{"compound": "mullite-type Bi₂Ga₄O₉", "system": "O 1s core level", "method": "DFT-HSE06", "VBM-referenced binding energy (BE) [eV]": 526.88}
{"compound": "Ni3In7", "space_group": "Im-3m", "system": "neutral In vacancy (7-fold site), 40-atom cell", "method": "r²SCAN+rVV10", "DOS within ~0.4 eV of EF [states/eV per atom]": 0.342}
{"compound": "TaAl₁₄", "space_group": "P4₂/mnm, tetragonal", "method": "DFT-r2SCAN", "Ta 5d orbital occupancy per atom": 4.6, "EF-referenced center of mass of the occupied Ta 5d partial DOS [eV]": -2.40, "Al 3p orbital occupancy per atom": 2.0, "EF-referenced center of mass of the occupied Al 3p partial DOS [eV]": -4.38}
{"compound": "La₂ZnHfO₆", "space_group": "R3̄, rhombohedral", "method": "DFT-PBEsol", "frequency of the lowest Γ-point optical mode (negative values denote imaginary frequencies) [cm-1]": -58.86, "average high-frequency dielectric constant": 5.082, "n_avg (long-wavelength limit, mean over directions)": 2.254, "optical anisotropy Δn (ne − no)": -0.121}
{"compound": "MgV2Ru3", "space_group": "P-3m1", "system": "(10-11) surface", "method": "DFT-r2SCAN", "work function Φ [eV]": 4.02}
{"compound": "LuOs₃B₂", "space_group": "P6/mmm, hexagonal", "method": "DFT-r2SCAN", "plasma energy [eV]": 4.40, "r.m.s. Fermi speed [×10⁵ m/s]": 4.66, "resistivity–mean free path product (ρλ) [×10⁻¹⁶ Ω m²]": 12.8, "smallest intraband plasma frequency [eV]": 3.90, "maximum Drude plasma frequency [eV]": 5.26, "ρλ along the most favorable axis [×10⁻¹⁶ Ω m²]": 10.0}
{"compound": "dimanganese phosphide (Mn₂P)", "space_group": "P4/nmm, tetragonal", "method": "DFT-r2SCAN", "⟨q_Bader⟩(Mn) [e]": 0.64, "⟨q_Bader⟩(P) [e]": -1.27}
{"compound": "Ni₂Pt", "space_group": "P3̄m1, trigonal", "method": "optB86b-vdW", "calculated band-gap energy [eV]": 0.00}
{"compound": "antiperovskite Y₃SnC", "method": "DFT-r2SCAN", "Raman scattering efficiency of the most intense mode [×10⁻⁹ per cm per sr]": 0, "total Raman scattering efficiency S [×10⁻⁹ per cm per sr]": 0}
{"compound": "Tb₃Ga₈", "space_group": "C2/m, monoclinic", "method": "DFT-r2SCAN", "density ρ [g cm⁻³]": 7.86, "decomposition energy (negative if stable) [meV per atom]": 15, "density of states at the Fermi energy [per eV per atom]": 0.24}
{"compound": "Nb₃Au(110) with a Nb₅Ge₃(110) overlayer", "method": "r²SCAN+rVV10", "interface separation energy [J/m^2]": 4.93, "shortest film–substrate distance [angstrom]": 2.61, "contact potential difference Φ(Nb₅Ge₃) − Φ(Nb₃Au) [eV]": -0.38}
{"compound": "In7Te10", "space_group": "R32", "method": "r²SCAN+rVV10", "bandgap pressure coefficient αP [meV/GPa]": 15.5, "calculated hydrostatic deformation potential of the gap (dE_g/dlnV) [eV]": -0.31, "calculated change in the smallest direct energy gap per unit volumetric strain [eV]": -0.35, "bulk modulus [GPa]": 20.0}
{"compound": "W₂Ir₅Pd", "space_group": "Amm2, orthorhombic", "method": "DFT-r2SCAN", "DOS at EF with SOC [per eV per atom]": 0.58}
{"compound": "thortveitite-type calcium pyroarsenate", "method": "r²SCAN+U ΔSCF, scaled to measurement", "remark": "in a strongly distorted host", "estimated energy of the first Ce³⁺ 4f–5d absorption band [eV]": 3.75}
{"compound": "Y2Be2GeO7", "space_group": "P-421m", "system": "(101) surface, ending in BeO (out of BeO2) over O (out of BeO2) and YO, from the bulk band edges", "method": "DFT-r2SCAN", "surface EA [eV]": 2.05}
{"compound": "YReBeB₃", "space_group": "Pbam, orthorhombic", "method": "DFT-r2SCAN", "density ρ [g cm⁻³]": 8.00, "decomposition energy (negative if stable) [meV per atom]": 92, "cohesive energy per atom [eV/atom]": 6.19, "density of states at the Fermi energy [per eV per atom]": 0.01}
{"compound": "InAl₄As₃Sb₂", "space_group": "C2, monoclinic", "method": "DFT-PBEsol", "formation energy from the elements [eV/atom]": -0.26}
{"compound": "tetragonal GeO₂(100) with a Ru(0001) overlayer", "method": "r²SCAN+rVV10", "shortest film–substrate distance [angstrom]": 2.05, "interfacial dipole [eV]": -1.08}
{"compound": "La₃SeO₃", "space_group": "R3̄, rhombohedral", "system": "neutral Se vacancy defect, 28 atoms/cell", "method": "DFT-r2SCAN", "total spin magnetic moment of the cell [Bohr magnetons]": 0.000, "maximum local spin moment [Bohr magnetons]": 0.030}
{"compound": "Ca₂TeBr₂", "space_group": "P3̄m1, trigonal", "method": "r²SCAN with the gap of HSE06, with independent particles", "film extinction coefficient at 193 nm": 1.06, "n (film, λ = 193 nm)": 2.48}
{"compound": "Y₂ZrAg", "space_group": "P4/mmm, tetragonal", "method": "DFT-r2SCAN", "free-carrier plasma energy without interband screening [eV]": 3.38, "unscreened plasma energy (minimum over polarisation directions) [eV]": 3.27, "lowest bulk plasmon energy [eV]": 12.42, "−ε1/ε2 at 633 nm": 0.34, "total solar absorptance of an opaque surface [%]": 39, "luminous transmittance of a 10 nm thick film [%]": 28}
{"compound": "Ta2WMoC4", "space_group": "P3m1", "system": "(11-20) surface, 7.4 Å film", "method": "DFT-HSE06", "remark": "doubtful: it includes the strain energy of another functional's geometry", "specific surface energy [J/m^2]": 3.25}
{"compound": "Ba₃Pd₂Zn₃", "space_group": "Cmcm, orthorhombic", "system": "neutral Zn vacancy defect, Zn-rich", "method": "DFT-PBEsol", "defect formation energy [eV]": 0.63}
{"compound": "Ba₄Bi₂O", "space_group": "I4mm, tetragonal", "method": "r²SCAN+rVV10", "Ba 5p orbital occupancy per atom": 5.9, "occupied Ba 5p band center relative to the valence band maximum [eV]": -13.54, "Bi 6s orbital occupancy per atom": 1.8, "occupied Bi 6s band center relative to the valence band maximum [eV]": -9.53, "Bi 6p orbital occupancy per atom": 4.8, "occupied Bi 6p band center relative to the valence band maximum [eV]": -1.03}